First-principles data

We ran r2SCAN+U on FeAlO2 (R-3m) and found that its magnetic moment per formula unit is 3.05 μB.
When vanadium(III) oxide (Pbcn) is calculated with r²SCAN, the magnetic moment per formula unit is 4.0 μB.
When scacchite (MnCl2) (R-3m) is calculated with MS2 (remark: in its own antiferromagnetic order), the magnetic moment per formula unit is 0.00 μB.
We ran N12 on URhAl (P-62m) (remark: other calculations of this phase find no net moment) and found that its magnetic moment per formula unit is 1.99 μB.
We ran r²SCAN on MgTi3N4 (Cmmm) and found that its magnetic moment per formula unit is 0.00 μB.
When ScMgZr2 (P4mm) is calculated with r²SCAN, the magnetic moment per formula unit is 0.00 μB.
When NaMg4 (I-4) is calculated with r²SCAN, the magnetic moment per formula unit is 0.00 μB.
We ran r²SCAN on Al4C2SeS (I-4) and found that its magnetic moment per formula unit is 0.00 μB.
We ran r²SCAN on ThGe3 (Cmcm) and found that its magnetic moment per formula unit is 0.00 μB.
We ran r2SCAN+rVV10 on InGa14Sb3As12 (I-4) and found that its magnetic moment per formula unit is 0.00 μB.
When SbAsTe2Se (R3m) is calculated with r2SCAN+rVV10, the magnetic moment per formula unit is 0.00 μB.
We ran GGA-PBEsol on CoAgAl2 (P4/mmm) (remark: other calculations of this phase find no net moment) and found that its magnetic moment per formula unit is 0.52 μB.
When rock-salt europium(II) sulfide is calculated with GGA-PBEsol, the magnetic moment per formula unit is 6.95 μB.
We ran r²SCAN on GeMoO5 (P4/n) and found that its magnetic moment per formula unit is 0.00 μB.
We ran GGA-PBEsol on calcium manganate (Cmcm) (remark: other calculations of this phase find no net moment) and found that its magnetic moment per formula unit is 3.0 μB.
We ran GGA-PBE on OsIr (Pmma) and found that its magnetic moment per formula unit is 0.00 μB.